WSnCu6Se8 (No. 216)
functional: r2SCAN
density-of-states mass of conduction electrons: 0.12 m_0
N_C (300 K): 1e+18 cm⁻³
energy difference between the first and second conduction bands: 0.87 eV
hole effective mass: 0.95 m_0
valence band DOS mass: 2.6 m_0
VB effective density of states at 300 K: 1.1e+20 cm⁻³